Calculated properties

[derived from the RPA on the volume (on r²SCAN's orbitals)] sulvanite-type Cu₃TaTe₄: RPA mass density = 7.02 g/cm³
[r2SCAN] ordered InTe₀.₅S₀.₅ (R3m): calculated density = 5.01 g/cm³, formation energy ΔE_cp relative to the most competing phases = 49 meV/atom, cohesive energy of the solid = 3.05 eV per atom
[r²SCAN+rVV10 with HSE06 band edges] C10H6N2O4 (P-1), O vacancy, site 2i at 0.29 0.43 0.92 (remark: Its formation energy is below zero at every Fermi level, so either the crystal takes up this defect in bulk, or a competing phase that would limit it isn't listed): zero-phonon line for electron capture in charge state +1 = 2.38 eV, Franck-Condon shift d_FC for capture of an electron by a center of charge +1 = 0.64 eV, mean phonon energy ħω for electron capture at q = +1 = 120 meV, configuration-coordinate crossing-point barrier for electron capture by the +1 charge state = 1.18 eV, PL peak position for radiative electron capture by the +1 charge state = 1.74 eV, emission linewidth at room temperature for electron capture by the +1 charge state = 0.66 eV
[r2SCAN] La7GdO12 (I212121): E_f = -3.68 eV per atom